Computed values

HSE06 predicts that a phosphorus-for-sulfur substitution (P_S) in ordered Cd0.5Hg0.5C2N2S2 (No. 82) (x_P = 8.33%) has a calculated gap between the highest occupied and lowest unoccupied levels of 1.854 eV, a cell spin magnetic moment of 1 Bohr magnetons and a max. atomic spin moment ms of 0.229 Bohr magnetons.